Computed values

Within r2SCAN+rVV10, Cs2Pu2HfSe6 [C2/m] is found to have a net moment of 10.00 μB/formula unit.

Within HSE06, ZnLa2MnO6 [R-3, No. 148] (remark: other calculations of this phase find no net moment) is found to have a total magnetic moment per formula unit of 3.0 μB.

Within r2SCAN+rVV10, Ra3SnS4 [Cmc21, No. 36] is found to have a total magnetic moment per formula unit of 0.00 μB.

K2HgSnSe4 [I-42m, No. 121] was studied in HSEsol, where its total spin moment equals 0.00 μB/formula unit.

Ti2Co3Ni3 [P-6m2] was studied in r²SCAN, where its net magnetic moment equals 3.22 μB/formula unit.

LiMn2(PO4)2·2H2O [P1] was studied in r2SCAN+U, where its total magnetic moment equals 0.00 μB per formula unit.

PbFeO2 [P4/mmm] was studied in PBEsol (remark: another spin order may be lower), where its total spin moment per formula unit equals 3.17 μB.

CuNiO2 [P4/mmm] was studied in r2SCAN+U, where its magnetic moment per formula unit equals 0.00 μB.